Calculated properties

CuMoO3 in C2/c, no. 15
functional: r2SCAN meta-GGA
ρ: 4.47 g cm⁻³
atomization energy per atom: 5.20 eV atom⁻¹